Calculated properties

HSE06 gives BaAs3 in C2/m (-0.8% biaxial strain in the (001) plane) a density of states within about 0.2 eV of the Fermi level of 0.019 states/eV per atom, an energy relative to the unstrained cell of 0.929 meV/atom and a mean in-plane stress, positive in tension of -0.661 GPa.
r2SCAN+rVV10 gives Bi2CrSe4Cl in C2/m a mean electron mass of 1.20 m_e.